When Ca3SnSe4 (Cmmm) is calculated with r2SCAN+rVV10 shifted to the HSE06 gap, the refractive index at 589 nm for light polarized along a is 2.90, the index of refraction along b at a wavelength of 589 nm is 2.85 and the refractive index for 589 nm light polarised parallel to the c-axis is 2.90.

We ran r²SCAN on tetragonal CaYMg (#107) and found that its mean-field ordering temperature is 94 K.

We ran r²SCAN on the 193Ir Mössbauer spectrum of monoclinic TaCoIr (#12) and found that its Ir Mössbauer isomer shift with respect to iridium metal is 1.56 mm/s.

When antisite germanium on the lithium sublattice (GeLi) in tetragonal Li2CaGeO4 (#121) is calculated with r2SCAN with HSE06 band edges, the (3+/2+) thermodynamic transition level above the valence band edge is 2.71 eV, the (3+/2+) thermodynamic transition level below the conduction band edge is 3.47 eV, the (2+/+) thermodynamic transition level above the valence band edge is 2.72 eV, the (2+/+) thermodynamic transition level below the conduction band edge is 3.46 eV, the (+/0) thermodynamic transition level above the valence band edge is 4.95 eV and the (+/0) thermodynamic transition level below the conduction band edge is 1.23 eV.

When monoclinic W3Ni2 (#12) is calculated with PBEsol, the N(E) within ~0.2 eV of EF is 0.508 states/eV per atom, the Voigt–Reuss–Hill shear modulus is 112.3 GPa, the E_VRH is 298.4 GPa, the Hill-averaged Poisson ratio is 0.329, the longitudinal wave velocity of the polycrystalline aggregate is 5.178 km s⁻¹ and the polycrystalline shear wave velocity is 2.615 km s⁻¹.

We ran revTPSS on tetragonal VNbWRu3 (#99) and found that its N(E) within ~0.2 eV of EF is 0.936 states/eV per atom.

We ran r2SCAN+rVV10 on rhombohedral Y2SiTe (#166) and found that its Drude plasma frequency is 1.96 eV, its root mean square (RMS) electron velocity on the Fermi surface is 5.84 ×10⁵ m/s, its ρλ is 76.6 ×10⁻¹⁶ Ω m², its ωp,min is 1.75 eV, its largest principal plasma frequency is 2.05 eV and its resistivity–mean free path product along the best axis is 71.2 ×10⁻¹⁶ Ω m².

We ran r2SCAN+U+rVV10 on monoclinic Fe2PoBr8 (#12) and found that its nearest-neighbour bond length d(Fe–Br) is 2.34 Å and its nearest-neighbour bond length d(Po–Br) is 2.78 Å.